Simulation summary

crystal & symmetry & functional & result \\
\hline
CsRbAg2Te2 & P-3m1 & r2SCAN+D3(BJ) & unit-cell volume 210.7 Å³; number of formula units Z 1 \\
GaB5P6 & P31m & GGA-PBE & unit-cell volume (12 atoms) 156.3 Å³ \\
Sc2OsNi & P4/mmm & HSEsol & unit-cell volume 62.64 Å³; number of formula units Z 1; volume per atom 15.66 Å³ \\
TaV4Ga3 & Immm & r2SCAN meta-GGA & unit-cell volume (16 atoms) 229.6 Å³ \\
Fr2NiCl5 & P4/mmm & r2SCAN+U+rVV10 & unit-cell volume (8 atoms) 261.8 Å³; volume per atom 32.72 Å³ \\
Ba2Cu3Se5 & Cmmm & HISS & unit-cell volume (20 atoms) 551.0 Å³; volume per atom 27.55 Å³ \\
TlCdVF7 & Cmcm & PBE+U & unit-cell volume (40 atoms) 621.6 Å³; volume per atom 15.54 Å³ \\
BaPAs & P21/m & r2SCAN+SOC & unit-cell volume (Z = 2) 166.7 Å³ \\
MgMn2As2 & P-3m1 & r2SCAN+rVV10 & unit-cell volume (5 atoms) 96.30 Å³ \\
Li2InGaTe4 & I-4 & r2SCAN meta-GGA & unit-cell volume 507.5 Å³; number of formula units Z 2; volume per atom 31.72 Å³ \\
LaFeAsO & P4/nmm & r2SCAN meta-GGA & unit-cell volume 146.4 Å³; number of atoms in the cell 8 \\
Y3Ni2Al7 & R-3m & GGA-PBE & unit-cell volume (hexagonal axes, Z = 3) 653.0 Å³; volume per atom 18.14 Å³ \\
Ba3PCl3 & Pm-3m & PET-OMAD-S (machine-learned potential) & unit-cell volume 252.5 Å³; number of atoms in the cell 7 \\
VWN2 & P-6m2 & SevenNet-0 (machine-learned potential) & unit-cell volume 38.25 Å³; number of atoms in the cell 4 \\
InAl4P4Sb & Imm2 & GFN1-xTB (tight binding) & unit-cell volume 463.2 Å³; number of formula units Z 2; volume per atom 23.16 Å³ \\
Ca7CrN6 & Pbcn & r2SCAN meta-GGA & unit-cell volume 871.4 Å³; number of atoms in the cell 56; volume per atom 15.56 Å³ \\